Computed values

Formula	Space group	Functional	Result
orthorhombic MgAl2O4 (magnesium aluminium oxide)	Pnma	DFT (r2SCAN)	occupation n_3p per Al atom 0.7; normalized first moment of the occupied Al 3p projected density of states about the VBM -3.78 eV; occupation n_2p per O atom 5.3; normalized first moment of the occupied O 2p projected density of states about the VBM -2.56 eV
orthorhombic Cs2MnZrSe4	Fddd	r²SCAN+rVV10	occupation n_5p per Cs atom 6.0; normalized first moment of the occupied Cs 5p projected density of states about the VBM -8.12 eV; occupation n_3d per Mn atom 5.4; normalized first moment of the occupied Mn 3d projected density of states about the VBM -2.63 eV; occupation n_4d per Zr atom 2.9; occupation n_4p per Se atom 4.8
orthorhombic FrAcMnSe3	Cmcm	r²SCAN+rVV10	occupation n_3d per Mn atom 5.3; normalized first moment of the occupied Mn 3d projected density of states about the VBM -2.53 eV; occupation n_6d per Ac atom 1.9; occupation n_5f per Ac atom 0.5; normalized first moment of the occupied Ac 5f projected density of states about the VBM -2.27 eV; occupation n_4p per Se atom 4.8
La2Al2Ge3	C2/m	DFT (r2SCAN)	occupation n_4s per Ge atom 1.3; band center ε_4s − EF of occupied Ge states -8.82 eV; occupation n_4p per Ge atom 3.0; band center ε_4p − EF of occupied Ge states -2.86 eV
Hf3ZrN2	P-3m1	DFT (r2SCAN)	occupation n_5d per Hf atom 2.7; band center ε_5d − EF of occupied Hf states -2.22 eV; occupation n_4d per Zr atom 2.8; band center ε_4d − EF of occupied Zr states -2.04 eV; occupation n_2p per N atom 4.1; band center ε_2p − EF of occupied N states -5.18 eV
tetragonal TiNi15Ge4	P4/mmm	DFT (r2SCAN)	occupation n_4p per Ge atom 3.0; band center ε_4p − EF of occupied Ge states -4.96 eV
cubic Ba4YCu3O9	Pm-3n	DFT (r2SCAN)	occupation n_5p per Ba atom 5.9; band center ε_5p − EF of occupied Ba states -11.61 eV; occupation n_4d per Y atom 1.4; band center ε_4d − EF of occupied Y states -3.44 eV; occupation n_3d per Cu atom 9.2; band center ε_3d − EF of occupied Cu states -3.06 eV
orthorhombic Ca3Ga2Si3	Cmcm	DFT (r2SCAN)	occupation n_4s per Ga atom 1.2; band center ε_4s − EF of occupied Ga states -7.52 eV; occupation n_4p per Ga atom 2.8; band center ε_4p − EF of occupied Ga states -3.25 eV; occupation n_3p per Si atom 3.4; band center ε_3p − EF of occupied Si states -3.11 eV
tetragonal V3FeRu2	P4/mmm	DFT (r2SCAN)	occupation n_3d per V atom 3.8; band center ε_3d − EF of occupied V states -2.52 eV; occupation n_3d per Fe atom 6.7; band center ε_3d − EF of occupied Fe states -2.68 eV; occupation n_4d per Ru atom 7.3; band center ε_4d − EF of occupied Ru states -3.55 eV
rhombohedral C27H34N6RuSi3	R3	r²SCAN+rVV10	occupation n_3p per Si atom 1.8; normalized first moment of the occupied Si 3p projected density of states about the VBM -2.90 eV; occupation n_2p per C atom 3.0; normalized first moment of the occupied C 2p projected density of states about the VBM -5.04 eV
monoclinic Ba3Gd2MoO9	C2/c	DFT (r2SCAN)	occupation n_5p per Ba atom 5.9; normalized first moment of the occupied Ba 5p projected density of states about the VBM -10.82 eV; occupation n_5d per Gd atom 1.4; normalized first moment of the occupied Gd 5d projected density of states about the VBM -2.02 eV; occupation n_4f per Gd atom 7.1; normalized first moment of the occupied Gd 4f projected density of states about the VBM -1.60 eV
monoclinic U3Ni2P4	C2/m	DFT (r2SCAN)	occupation n_6d per U atom 2.7; occupation n_5f per U atom 3.0; band center ε_5f − EF of occupied U states -0.71 eV; occupation n_3d per Ni atom 8.8; band center ε_3d − EF of occupied Ni states -2.18 eV; occupation n_3p per P atom 3.5
galaxite (manganese(II) aluminate)	-	r²SCAN+U	occupation n_3d per Mn atom 5.2; normalized first moment of the occupied Mn 3d projected density of states about the VBM -1.96 eV; occupation n_3p per Al atom 0.7; normalized first moment of the occupied Al 3p projected density of states about the VBM -4.91 eV; occupation n_2p per O atom 5.2; normalized first moment of the occupied O 2p projected density of states about the VBM -3.95 eV
tetragonal RbMg4BiSb2	P4/mmm	r²SCAN+rVV10	occupation n_5s per Sb atom 1.8; normalized first moment of the occupied Sb 5s projected density of states about the VBM -8.58 eV; occupation n_5p per Sb atom 4.7; normalized first moment of the occupied Sb 5p projected density of states about the VBM -1.50 eV
triclinic C10H14B2CdCl4N2O4	P-1	r²SCAN+rVV10	occupation n_2p per N atom 3.5; normalized first moment of the occupied N 2p projected density of states about the VBM -7.18 eV; occupation n_1s per H atom 0.6; normalized first moment of the occupied H 1s projected density of states about the VBM -6.65 eV; occupation n_4d per Cd atom 10; normalized first moment of the occupied Cd 4d projected density of states about the VBM -6.30 eV
monoclinic K2HAsO4·6H2O	Cc	DFT (r2SCAN)	occupation n_4p per As atom 1.2; normalized first moment of the occupied As 4p projected density of states about the VBM -3.91 eV; occupation n_2p per O atom 5.0; normalized first moment of the occupied O 2p projected density of states about the VBM -2.46 eV